First-principles data

formula, symmetry, theory, EFG tensor eigenvalue Vzz for Hf [×10²¹ V/m²], asymmetry parameter of the electric field gradient at Hf, Hf quadrupolar coupling constant CQ (absolute value) [MHz], max. NQR freq. (Hf) [MHz]
Pr2HfS5, Pnma, r²SCAN, -12.2, 0.92, 994, 194